Simulation summary

formula; space group; functional; result
Rb2CeUN4; P2/m; r2SCAN; "electron mass (along b) 4.0 m_e; electron mass (at 12° from the normal to the ab plane) 4.1 m_e; electron mass (at 12° from a) 5.0 m_e"
Cl8Cs2Hg2Pd; C2/m, #12; r2SCAN+rVV10; "electron mass (along b) 0.99 m_e; electron mass (at 4° from the normal to the bc plane) 27 m_e"
C10H8Br4CdN2; P21/c; r2SCAN+rVV10; "electron mass (at 2° from [101]) 4.1 m_e; electron mass (at 21° from the normal to the bc plane) 4.3 m_e"
Cs3Tb2Br9; R-3c; r2SCAN+rVV10; "electron mass (in the ab plane) 12 m_e; electron mass (along c) 1.6 m_e"
LaHgO2Cl; P21/m; r2SCAN; "electron mass (along a) 0.30 m_e; electron mass (along b) 0.88 m_e; electron mass (normal to the ab plane) 1.5 m_e"
C10H16O; P21; r2SCAN+rVV10; "electron mass (along b) 7.7 m_e; electron mass (at 8° from [10−1]) 16 m_e"
Cd2CuF9K3; C2/m, #12; r2SCAN; "electron mass (along b) 3.5 m_e; electron mass (at 21° from [101]) 8.3 m_e"
AgCdScCl6; P-31c; r2SCAN+rVV10; "electron mass (in the ab plane) 3.3 m_e; electron mass (along c) 7.2 m_e"
CaGe2O5; Pbam; r2SCAN; "electron mass (along b) 0.32 m_e; electron mass (along c) 0.33 m_e; electron mass (along a) 0.37 m_e"
F5W; C2/c, #15; r2SCAN+U+rVV10; electron mass (along [101]) 1.9 m_e
AlFeO3; R-3, #148; r2SCAN+U; electron mass (in the ab plane) 3.4 m_e
BiCrI6; C2, #5; r2SCAN+U+rVV10; "electron mass (at 9° from [101]) 0.86 m_e; electron mass (along b) 2.9 m_e; electron mass (at 8° from [10−1]) 5.7 m_e"
PS2Se2Y; P-1, #2; r2SCAN+rVV10; "electron mass (at 21° from the normal to the bc plane) 0.49 m_e; electron mass (at 22° from b) 1.1 m_e; electron mass (at 20° from [1−11]) 1.9 m_e"
Cs3Mo2O8Rb; P-3m1, #164; r2SCAN; "electron mass (in the ab plane) 3.8 m_e; electron mass (along c) 2.6 m_e"
AgPuO3; Pnma; r2SCAN; "electron mass (along b) 2.9 m_e; electron mass (along c) 4.3 m_e; electron mass (along a) 5.4 m_e"
BBi3O6; Pnma, #62; r2SCAN; "electron mass (along a) 0.75 m_e; electron mass (along c) 1.1 m_e; electron mass (along b) 2.1 m_e"
AgCaS4Ta; Cmcm, #63; r2SCAN+rVV10; "electron mass (along c) 0.91 m_e; electron mass (along b) 1.7 m_e; electron mass (along a) 7.6 m_e"
C20H16Cl2N2O4Zn2; P-1, #2; r2SCAN+rVV10; "electron mass (at 13° from [1−10]) 2.1 m_e; electron mass (at 15° from [110]) 17 m_e"
Ba6Hf5S16; I4/mmm, #139; r2SCAN+rVV10; electron mass (in the ab plane) 0.19 m_e
C12H18N2S4; P21/c; r2SCAN+rVV10; "electron mass (at 3° from c) 3.0 m_e; electron mass (along b) 10 m_e; electron mass (at 3° from the normal to the bc plane) 13 m_e"
AgAlSSe; I2_12_12_1, #24; r2SCAN; "electron mass (along c) 0.21 m_e; electron mass (along b) 0.22 m_e; electron mass (along a) 0.23 m_e"
Ca2NbO6Y; C2/m, #12; r2SCAN; "electron mass (along b) 0.59 m_e; electron mass (along c) 0.91 m_e; electron mass (normal to the bc plane) 4.4 m_e"
As2Mg2O8Sr; P-1, #2; r2SCAN; "electron mass (at 10° from a) 0.42 m_e; electron mass (at 16° from the normal to the ac plane) 0.47 m_e; electron mass (at 15° from [1−11]) 0.48 m_e"
FePO4·H2O; C2/c, #15; r2SCAN+U; "electron mass (along b) 32 m_e; electron mass (at 19° from c) 40 m_e; electron mass (at 19° from the normal to the bc plane) 47 m_e"
Cl5LiPu; C2/c, #15; r2SCAN+rVV10; "electron mass (at 7° from [101]) 12 m_e; electron mass (at 9° from [10−1]) 42 m_e"
O3SrZn2; Immm, #71; r2SCAN; "electron mass (along c) 0.29 m_e; electron mass (along a) 0.31 m_e; electron mass (along b) 0.34 m_e"
YGeSbO5; Pbca; r2SCAN; "electron mass (along b) 0.59 m_e; electron mass (along c) 0.61 m_e; electron mass (along a) 0.69 m_e"
Ho3PaS8Tl3; R-3m, #166; r2SCAN+rVV10; "electron mass (in the ab plane) 2.1 m_e; electron mass (along c) 1.9 m_e"
Ag2F8HfNa; P2/m, #10; r2SCAN+rVV10; electron mass (along b) 40 m_e
I2O6Ra; C2/c, #15; r2SCAN; "electron mass (at 5° from c) 0.51 m_e; electron mass (at 5° from the normal to the bc plane) 1.7 m_e; electron mass (along b) 5.9 m_e"
F3RbSr; P4/mbm, #127; r2SCAN; "electron mass (in the ab plane) 0.51 m_e; electron mass (along c) 0.57 m_e"
Cl6KSrY; P-31c, #163; r2SCAN+rVV10; "electron mass (in the ab plane) 3.0 m_e; electron mass (along c) 11 m_e"